Compound  Symmetry  Method  Net magnetic moment [μB/atom]
Mg2Ca3N3I  #160  GGA-PBE  0.0
NbTi3KO9  #31  r²SCAN  0.0
NaYNiRuO6  P21  r2SCAN+U  0.0
PdMnK2F6  #225  r2SCAN+U  0.3